formula	space group	system	functional	direction-averaged lattice thermal conductivity at room temperature from the phonon BTE with a machine-learning interatomic potential [W m⁻¹ K⁻¹]	largest principal value of the lattice thermal conductivity tensor at room temperature (machine learning interatomic potential, phonon BTE) [W m⁻¹ K⁻¹]	lattice thermal conductivity along the least conductive direction at room temperature (BTE, machine-learned potential) [W m⁻¹ K⁻¹]	MLIP-based Boltzmann-transport lattice thermal conductivity anisotropy (highest/lowest direction) at room temperature	mean phonon thermal conductivity κph at room temperature for isotopically pure material (Boltzmann transport, machine-learned force field) [W m⁻¹ K⁻¹]	mean relative phonon linewidth at room temperature (BTE, machine-learning potential) [%]
IrSbTe	P2₁3, No. 198	temperature: 300	Boltzmann equation in PET-MAD, on a structure that the potential relaxed and DFT didn't	16.97	16.97	16.97	1.00	17.47	0.22
La4O5Te	P-3m1	temperature: 300	Boltzmann equation in PET-MAD, on a structure that the potential relaxed and DFT didn't	2.16	2.19	2.12	1.03	2.17	4.05